Simulation summary

* C₁₆H₁₁N₅O₇ (P1̄): r2SCAN+rVV10 volume of the unit cell (Z = 2) 748.8 Å³
* AsSeCl (P3m1): r2SCAN+D4 conventional cell volume (Z = 1) 72.26 Å³
* potassium lithium hafnium telluride (KLiHfTe₃) (P2₁/m): r2SCAN unit cell volume 383.3 Å³, number of atoms in the cell 12
* In₄GaAs₄P (Imm2): HSE06 unit cell volume (20 atoms) 534.4 Å³
* molybdenum indium tin phosphide (MoIn₂₆SnP₂₆) (F4̄3m): r2SCAN+rVV10 volume of the conventional unit cell (Z = 4) 5581 Å³, volume per atom 25.84 Å³
* Ti-Ta-Mo compound TiTa₂Mo₆ (P3̄1m): PBEsol conventional cell volume 142.2 Å³, number of formula units Z 1
* AcSeF (P4/nmm): r2SCAN+rVV10 volume of the unit cell (6 atoms) 134.2 Å³, volume per atom 22.36 Å³
* tin rhenium molybdenum sulfide (Sn₂ReMoS₈) (P3m1): r2SCAN+rVV10 cell volume V (12 atoms) 244.2 Å³
* LiBa2Sr2B3N6 (Fmmm): r2SCAN unit-cell volume 891.9 Å³, number of formula units Z 4
* lead magnesium titanium oxide (Pb₃Mg₄TiO₁₂) (P1): r2SCAN+rVV10 unit cell volume 229.4 Å³, number of formula units Z 1
* Mn-Cu-Ag-Be compound MnCu₅AgBe₃ (P4mm): r2SCAN unit cell volume 110.0 Å³, number of atoms in the cell 10, volume per atom 11.00 Å³
* Sr-Zn-Al compound Sr₂Zn₅Al₃ (P4̄m2): r2SCAN unit-cell volume 207.2 Å³, number of atoms in the cell 10, volume per atom 20.72 Å³